KEu(SO₄)₂ [No. 164]
functional: r2SCAN
hole eff. mass (ab plane): 6.7 m_0
c-axis hole mass mh,c: 11 m_0

Rb₃GeF₇ [No. 166]
functional: r2SCAN
hole eff. mass (ab plane): 8.4 m_0
c-axis hole mass mh,c: 6.9 m_0

C₂₂H₁₆Cl₂N₆O₄ [No. 2]
functional: r²SCAN+rVV10
mh* (⊥ bc plane): 9.2 m_0
hole effective mass at 5° from the b axis: 29 m_0

NpS2I2 [C2/m]
functional: r²SCAN+rVV10
hole mass along the b-axis: 2.0 m_0
hole effective mass at 2° from the normal to the ab plane: 6.3 m_0
hole mass 2° off the a-axis: 9.0 m_0